ErPtP (F-43m) / SOGGA11 / volume of the unit cell: 248.9 Å³ / number of formula units Z: 4 / volume per atom: 20.75 Å³
HgAg3CsTe3 (Cmme) / r²SCAN+rVV10 / volume of the unit cell: 958.4 Å³ / number of formula units Z: 4 / volume per atom: 29.95 Å³
ordered PbS0.75Te0.25 (Fmmm) / HSE06 hybrid DFT / volume of the unit cell (64 atoms): 1825 Å³
ordered Ti0.5Zr0.5O2 (P21) / DFT (PBE) / volume of the unit cell (12 atoms): 131.1 Å³
CoSi4O10 (P4/ncc) / r²SCAN+D3(BJ) / volume of the unit cell (Z = 4): 774.6 Å³
Fe2ScAlO6 (R3) / DFT (PBEsol) / volume of the unit cell (hexagonal axes, Z = 3): 297.1 Å³
AlInCu2Te4 (I-4) / r2SCAN meta-GGA / volume of the unit cell: 461.0 Å³ / number of formula units Z: 2 / volume per atom: 28.81 Å³
Au9CuNi2 (Cmmm) / r2SCAN meta-GGA / volume of the unit cell (24 atoms): 380.0 Å³ / volume per atom: 15.83 Å³
Ga2Al2AsP3 (P3m1) / BLYP / volume of the unit cell: 179.9 Å³ / number of formula units Z: 1
IrNi2V3 (C2/m) / DFT (PBEsol) / volume of the unit cell (Z = 2): 145.7 Å³
ZnMg3SeTe2S (Pm) / r2SCAN meta-GGA / volume of the unit cell (8 atoms): 221.3 Å³
Ni2FeMn (Pmmm) / DFT (PBE) / volume of the unit cell: 47.35 Å³ / number of atoms in the cell: 4 / volume per atom: 11.84 Å³
InSbSe3 (R3m) / PBE+D3(BJ) / volume of the unit cell (hexagonal axes): 383.4 Å³ / number of atoms in the cell: 15
alpha-bismuth / MACE-MPA-0 (machine-learned potential) / volume of the unit cell (hexagonal axes, 6 atoms): 221.8 Å³
Ti5CN4 (I4/m) / DFT (PBE) / volume of the unit cell (Z = 2): 193.9 Å³ / volume per atom: 9.693 Å³
tephroite (manganese orthosilicate) / r²SCAN+U+rVV10 / volume of the unit cell: 322.3 Å³ / number of formula units Z: 4 / volume per atom: 11.51 Å³
MoWV2Te8 (P3m1) / rev-vdW-DF2 / volume of the unit cell: 302.8 Å³ / number of atoms in the cell: 12
AgSb6PTe2 (R-3m) / r²SCAN+rVV10 / volume of the unit cell (hexagonal axes, 30 atoms): 809.7 Å³
Cd6SrRa2As6 (P-31m) / PET-MAD-S 1.6 (machine-learned potential) / volume of the unit cell (Z = 1): 422.0 Å³
SiHCl (Pnma) / r²SCAN+rVV10 / volume of the unit cell (Z = 4): 251.5 Å³ / volume per atom: 20.96 Å³
CaRhSi (P4/nmm) / r2SCAN meta-GGA / volume of the unit cell (6 atoms): 117.2 Å³
AlB2-type scandium diboride (P6/mmm) / DFT (PBE) / volume of the unit cell: 30.20 Å³ / number of atoms in the cell: 3
H-type lanthanum disilicate / r2SCAN meta-GGA / volume of the unit cell (Z = 4): 595.8 Å³
BiAu6In3Sb2 (Cm) / SevenNet-l3i5 (machine-learned potential) / volume of the unit cell (24 atoms): 584.4 Å³
AlGaTeS (P3m1) / rev-vdW-DF2 / volume of the unit cell: 104.8 Å³ / number of formula units Z: 1 / volume per atom: 26.19 Å³
ordered Cd0.5Hg0.5Te (P-4m2) / Stillinger-Weber (force field) / volume of the unit cell: 135.4 Å³ / number of atoms in the cell: 4
LiSn2N3 (Cmc21) / r2SCAN meta-GGA / volume of the unit cell (24 atoms): 338.2 Å³ / volume per atom: 14.09 Å³
MgTi4MnBi2 (I4/mcm) / r2SCAN meta-GGA / volume of the unit cell: 616.6 Å³ / number of atoms in the cell: 32
AlGa2Sr2 (Immm) / MACE-MPA-0 (machine-learned potential) (remark: doubtful: it relaxed to a cell whose proportions differ from the given one's by over 8%) / volume of the unit cell: 279.0 Å³ / number of formula units Z: 2
Ag3Pt2Sc2Hf (Amm2) / HSE06 hybrid DFT / volume of the unit cell: 305.6 Å³ / number of atoms in the cell: 16 / volume per atom: 19.10 Å³
TlRbCsCl3 (P21/m) / r²SCAN+rVV10 / volume of the unit cell (12 atoms): 431.6 Å³
CoMn2Sb (Imm2) / r2SCAN meta-GGA / volume of the unit cell: 121.2 Å³ / number of formula units Z: 2